DFT results

According to r²SCAN+rVV10, C15H17ClN2 (P-1) has an E_hull of 191 meV atom⁻¹, a cohesive energy of 4.81 eV/atom and a density of 1.39 g/cm³.